First-principles data

Formula	Symmetry	Functional	Result
Zr2Sb	P4/nmm	HSEsol	unit cell volume (Z = 2) 130.9 Å³
BaYAgSe3	Cmcm	GAM	unit cell volume 699.9 Å³; number of atoms in the cell 24
PbMgF6	R-3	r²SCAN	unit cell volume (hexagonal axes) 330.0 Å³; number of atoms in the cell 24
MgRhIn4	Pmma	r²SCAN	unit cell volume (12 atoms) 265.1 Å³; volume per atom 22.09 Å³
HgCl	P-1	r2SCAN+rVV10	unit cell volume (8 atoms) 209.8 Å³
CaLaNi2Si4	Amm2	r²SCAN	unit cell volume 278.2 Å³; number of atoms in the cell 16
Sr3Rh(CN)3	P63/m	r²SCAN	unit cell volume (Z = 2) 370.6 Å³
HfGeZr2O8	P1	GGA-PBE	unit cell volume (Z = 1) 138.5 Å³; volume per atom 11.54 Å³